DFT results

When MgBe2ZnS4 (space group P-42m) (+2% biaxial strain in the (001) plane, other dimensions held) is calculated with GGA-PBEsol, the lowest Γ-point phonon frequency excluding acoustic modes (imaginary reported as negative) is 113.0 1/cm.
We ran r²SCAN on YLuCu2Te4 (space group P2/m) and found that its lowest Γ-point phonon frequency excluding acoustic modes (imaginary reported as negative) is 45.53 1/cm.
When Ti6O (space group P-31m) (+2.4% uniaxial strain along [0001]) is calculated with r²SCAN, the lowest Γ-point phonon frequency excluding acoustic modes (imaginary reported as negative) is 148.4 1/cm.
We ran GGA-PBEsol on Na2AgAsSe4 (space group I-4) and found that its lowest Γ-point phonon frequency excluding acoustic modes (imaginary reported as negative) is 14.91 1/cm.
When WReS3Te (space group P3m1) (under +2.25% shear between [0001] and [1-100]) is calculated with r2SCAN+D3(BJ), the lowest Γ-point phonon frequency excluding acoustic modes (imaginary reported as negative) is 19.77 1/cm.
When CaLaIrIn (space group Amm2) is calculated with GGA-PBEsol, the lowest Γ-point phonon frequency excluding acoustic modes (imaginary reported as negative) is 76.75 1/cm.
We ran SevenNet-l3i5 (machine-learned potential) on NbW3Mo2 (space group Imma) and found that its lowest Γ-point phonon frequency excluding acoustic modes (imaginary reported as negative) is 101.9 1/cm.
When SnSi3 (space group R-3m) (-3% biaxial strain parallel to (0001)) is calculated with GGA-PBEsol, the lowest Γ-point phonon frequency excluding acoustic modes (imaginary reported as negative) is 45.64 1/cm.
When CoNi4 (space group Immm) is calculated with PET-OMat-S (machine-learned potential), the lowest Γ-point phonon frequency excluding acoustic modes (imaginary reported as negative) is 127.4 1/cm.
We ran PET-MAD-S 1.6 (machine-learned potential) on In4NP2As (space group R3m) (external pressure of 2 GPa) and found that its lowest Γ-point phonon frequency excluding acoustic modes (imaginary reported as negative) is 35.41 1/cm.
We ran r²SCAN on Fr2AgCl5 (space group P4/mmm) and found that its lowest Γ-point phonon frequency excluding acoustic modes (imaginary reported as negative) is 36.75 1/cm.
We ran GGA-PBEsol on MgZnO2 (space group P4/mmm) (external pressure of 5 GPa) and found that its lowest Γ-point phonon frequency excluding acoustic modes (imaginary reported as negative) is 187.9 1/cm, its average lattice thermal conductivity at 300 K is 23.76 W/m-K, its phonon thermal conductivity perpendicular to the c-axis at 300 K is 23.84 W/m-K, its c-axis lattice thermal conductivity at 300 K is 23.60 W/m-K and its direction-averaged lattice contribution to the thermal conductivity at 300 K with every element isotopically pure is 24.54 W/m-K.
We ran MACE-MPA-0 (machine-learned potential) on LaZr2Si (space group Cmcm) and found that its lowest Γ-point phonon frequency excluding acoustic modes (imaginary reported as negative) is 48.75 1/cm.
When Cs2Al2P2S (space group C2/m) is calculated with r²SCAN, the lowest Γ-point phonon frequency excluding acoustic modes (imaginary reported as negative) is 51.24 1/cm, the average lattice thermal conductivity at 300 K is 2.823 W/m-K and the direction-averaged lattice contribution to the thermal conductivity at 300 K with every element isotopically pure is 2.828 W/m-K.
When WMo5N3 (space group P3m1) is calculated with GGA-PBEsol, the lowest Γ-point phonon frequency excluding acoustic modes (imaginary reported as negative) is 55.01 1/cm, the phonon contribution to the basal-plane electrical resistivity at 300 K is 28.65 μΩ cm, the c-axis electron-phonon resistivity at 300 K is 52.24 μΩ cm, the electron-phonon coupling constant λ is 0.635 and the electron mean free path at 300 K is 3.415 nm.
When ZrTiPt2Si2 (space group P-4m2) (-0.8% biaxial strain parallel to (100)) is calculated with GGA-PBEsol, the lowest Γ-point phonon frequency excluding acoustic modes (imaginary reported as negative) is 104.4 1/cm.
We ran GGA-PBEsol on Sr2Mg2PdPtSi4 (space group C222) (+2.25% biaxial strain parallel to (100)) and found that its lowest Γ-point phonon frequency excluding acoustic modes (imaginary reported as negative) is 77.06 1/cm.
We ran r²SCAN on Na2TiO3 (space group C2/c) and found that its lowest Γ-point phonon frequency excluding acoustic modes (imaginary reported as negative) is 149.6 1/cm, its average high-frequency dielectric constant is 3.060 and its mean long-wavelength refractive index is 1.749.
When MgZr3 (space group I4/mmm) is calculated with LDA, the lowest Γ-point phonon frequency excluding acoustic modes (imaginary reported as negative) is 109.8 1/cm.
We ran PET-OMat-S (machine-learned potential) on MgPd5Se (space group P4/mmm) and found that its lowest Γ-point phonon frequency excluding acoustic modes (imaginary reported as negative) is 84.03 1/cm.
We ran PET-OMat-S (machine-learned potential) on Zr3TaSi2 (space group P-3m1) and found that its lowest Γ-point phonon frequency excluding acoustic modes (imaginary reported as negative) is 113.1 1/cm.
In the lab, unstrained AlAs (zincblende, F-43m) shows a thermal conductivity of 91 W/(m K) (298 K). When aluminum arsenide (under +4.5% shear between [001] and [110]) is calculated with GGA-PBEsol, the lowest Γ-point phonon frequency excluding acoustic modes (imaginary reported as negative) is 347.6 1/cm, the average lattice thermal conductivity at 300 K is 70.00 W/m-K and the direction-averaged lattice contribution to the thermal conductivity at 300 K with every element isotopically pure is 70.00 W/m-K.
When WMoAl2 (space group Pmmm) is calculated with optB88-vdW, the lowest Γ-point phonon frequency excluding acoustic modes (imaginary reported as negative) is -107.6 1/cm.
We ran GGA-PBEsol on BaCuSeF (space group P4/nmm) and found that its lowest Γ-point phonon frequency excluding acoustic modes (imaginary reported as negative) is 23.84 1/cm, its average high-frequency dielectric constant is 6.349 and its mean long-wavelength refractive index is 2.520.